{"compound": "ZrTa₂Nb₂N₅ (zirconium tantalum niobium nitride)", "space_group": "R3m, no. 160", "method": "r2SCAN", "cell volume V (hexagonal axes) [Å³]": 327.9, "number of formula units Z": 3}
{"compound": "MgAl2Ge2", "space_group": "P-3m1", "method": "PBEsol", "cell volume V (5 atoms) [Å³]": 97.47}
{"compound": "ZnMn2O4", "space_group": "Fddd", "method": "PBE+U", "unit cell volume (Z = 8) [Å³]": 632.8}
{"compound": "Ba₂SnTe₃ (barium tin telluride)", "space_group": "P3̄m1, no. 164", "method": "r2SCAN+rVV10", "conventional cell volume (Z = 1) [Å³]": 236.6}
{"compound": "germanium dioxide", "space_group": "I4₁/amd, no. 141", "method": "PBEsol", "unit cell volume [Å³]": 126.2, "number of formula units Z": 4}
{"compound": "In2GaAl3Sb6", "space_group": "P31m", "method": "PBEsol", "unit cell volume [Å³]": 368.6, "number of atoms in the cell": 12}
{"compound": "NaHgTe (sodium mercury telluride)", "space_group": "C2/m, no. 12", "method": "r2SCAN+rVV10", "unit cell volume [Å³]": 376.4, "number of atoms in the cell": 12}
{"compound": "potassium trifluoroberyllate", "space_group": "P2₁2₁2₁, no. 19", "method": "r2SCAN", "unit cell volume (Z = 4) [Å³]": 290.4}
{"compound": "δ-niobium nitride", "method": "PBE", "volume of the conventional unit cell [Å³]": 86.41, "number of atoms in the cell": 8}
{"compound": "Ag₆Pd₂Sn₃Sb (silver palladium tin antimonide)", "space_group": "Pmm2, no. 25", "method": "PBEsol", "volume of the conventional unit cell (Z = 1) [Å³]": 254.4}
{"compound": "La₂Bi₄O₉ (lanthanum bismuth oxide)", "space_group": "C2, no. 5", "method": "MACE-MPA-0 (machine-learned potential)", "unit cell volume [Å³]": 522.4, "number of formula units Z": 2}
{"compound": "AuTaBr₆ (gold tantalum bromide)", "space_group": "R3̄, no. 148", "method": "PET-OMAD-S+D3(BJ) (machine-learned potential)", "unit cell volume (hexagonal axes) [Å³]": 620.1, "number of formula units Z": 3}
{"compound": "CaPdGa₂Si (calcium palladium gallium silicide)", "space_group": "I4mm, no. 107", "method": "r2SCAN", "unit-cell volume (Z = 2) [Å³]": 185.6}
{"compound": "mercuric oxide", "space_group": "P6₃mc, no. 186", "method": "PET-OMAD-S (machine-learned potential)", "remark": "doubtful: it relaxed to a cell whose proportions differ from the given one's by over 8%", "volume of the conventional unit cell (4 atoms) [Å³]": 66.22}
{"compound": "Hg5STe4", "space_group": "Imm2", "method": "GAM", "cell volume V [Å³]": 741.2, "number of atoms in the cell": 20}
{"compound": "PtCu intermetallic", "space_group": "P3m1, no. 156", "method": "CHGNet 0.3.0 (machine-learned potential)", "unit cell volume [Å³]": 84.04, "number of formula units Z": 3, "volume per atom [Å³]": 14.01}
{"compound": "Rb₂HgB₉Se₉", "space_group": "P1̄, no. 2", "method": "r2SCAN", "volume of the unit cell [Å³]": 1029, "number of atoms in the cell": 42, "volume per atom [Å³]": 24.51}
{"compound": "ErCoGe2", "space_group": "Cmcm", "method": "r2SCAN", "unit cell volume (16 atoms) [Å³]": 274.4, "volume per atom [Å³]": 17.15}
{"compound": "NaCu3Te2", "space_group": "R-3m", "method": "r2SCAN+D3", "unit cell volume (hexagonal axes, Z = 3) [Å³]": 358.7}
{"compound": "Zr₃Ni₄Ge₄ (zirconium nickel germanide)", "space_group": "Immm, no. 71", "method": "r2SCAN", "volume of the unit cell (Z = 2) [Å³]": 329.4}
{"compound": "Ti3Cr3C4", "space_group": "P3m1", "method": "r2SCAN", "remark": "doubtful", "volume of the unit cell (10 atoms) [Å³]": 115.8, "volume per atom [Å³]": 11.58}
{"compound": "MnCoNi2", "space_group": "R3m", "method": "PBEsol", "cell volume (hexagonal axes) [Å³]": 264.7, "number of atoms in the cell": 24, "volume per atom [Å³]": 11.03}
{"compound": "MgPd₆Sb₂ (magnesium palladium antimonide)", "space_group": "P6̄2m, no. 189", "method": "r2SCAN", "cell volume V [Å³]": 149.5, "number of formula units Z": 1}
{"compound": "GaAlSe2", "space_group": "P-6m2", "method": "rVV10", "unit cell volume [Å³]": 206.1, "number of atoms in the cell": 8}